Calculated properties

Ba2CuInO3S (space group P4/nmm), +3% shear strain between [110] and [001] | MN15 | median optical transition energy E_med 9.692 eV
ordered Cd₀.₈Zn₀.₂S (space group I4̄m2) | rSCAN | median optical transition energy E_med 6.262 eV
Rb2TeO2F4 (space group I4/m), -2.25% uniaxial strain along [100], other dimensions held | r2SCAN | median optical transition energy E_med 12.88 eV
lithium silver chloride (LiAg₂Cl₃) (space group Fmmm) | HSE06 | median optical transition energy E_med 9.867 eV
ordered Ba₀.₅Sr₀.₅SbO₃ (space group Cm) | PBEsol | median optical transition energy E_med 5.394 eV
Zn₂SnSe₂S₂ (space group P2) | revTPSS | median optical transition energy E_med 5.122 eV | mixing enthalpy with respect to P4̄2m Zn₂SnSe₄ and P4̄2m Zn₂SnS₄ 4.808 meV/atom
BeCd₃Se₂Te₂ (space group Pmm2), same cell size and shape as BeHg₃Se₂Te₂ | SG4 | median optical transition energy E_med 4.479 eV
PbTiGeO₅ (space group C2/c), at 16 GPa | r2SCAN | median optical transition energy E_med 6.956 eV